{"compound": "MgNiPdZn", "space_group": "I-4m2", "method": "r2SCAN", "Vzz(Zn) [×10²¹ V/m²]": -1.65, "asymmetry parameter of the electric field gradient at Zn": 0.00, "absolute value of eQV_zz/h at the zinc nucleus [MHz]": 4.88, "highest pure quadrupole resonance frequency of zinc [MHz]": 1.46}
{"compound": "FeSi2", "space_group": "Cmce", "method": "r2SCAN", "density [g/cc]": 5.08, "energy relative to the most stable decomposition products [meV/atom]": -98, "cohesive energy [eV/atom]": 4.95, "measured": "density = 4.75 g/cm³ (pycnometry)"}
{"compound": "ZnAl3", "space_group": "P4/mmm", "system": "(110) surface, 6.0-Å-thick slab", "method": "r2SCAN", "mean nearest-neighbour distance [Å]": 2.775, "extent of the slab's atomic coordinates along the surface normal [Å]": 4.223, "minimum interatomic distance [Å]": 2.740}
{"compound": "Y5Pt2Au2", "space_group": "Cmce", "method": "r2SCAN", "DOS at the Fermi level [per eV per atom]": 0.73}
{"compound": "K2Mn3Cl8", "space_group": "C2/m", "method": "r²SCAN+U+rVV10", "splitting between the top valence band and the next same-spin band [eV]": 0.05}
{"compound": "Mg14NiBi", "space_group": "P-6m2", "method": "r2SCAN", "shear elastic modulus [GPa]": 18.4, "Young's modulus E [GPa]": 48.5, "Poisson's ratio": 0.32, "density [g/cc]": 2.92, "B [GPa]": 44.1, "universal anisotropy": 0.11}
{"compound": "CaBaP2Te3Se3", "space_group": "P1", "method": "rev-vdW-DF2", "remark": "doubtful", "directionally averaged hole effective mass (harmonic mean) [m₀]": 0.591}
{"compound": "Sc3MgO", "space_group": "Pm-3m", "system": "at the lattice parameters of Sc3ZnO", "method": "vdW-DF-C09", "average DOS within approximately ±0.2 eV of the Fermi level [states/eV per atom]": 0.524}